Computed values

| formula | symmetry | theory | result |
|---|---|---|---|
| Ag2TeS | C2 | r²SCAN | cell volume V 186.6 Å³; number of atoms in the cell 8 |
| dithallium oxide | R-3m | r²SCAN | unit cell volume (hexagonal axes, 18 atoms) 431.6 Å³ |
| NbVNiIr | Pmmm | r²SCAN | conventional cell volume (Z = 1) 55.56 Å³ |
| Ti3W2Ru | P4/mmm | optB88-vdW | unit cell volume 92.89 Å³; number of atoms in the cell 6 |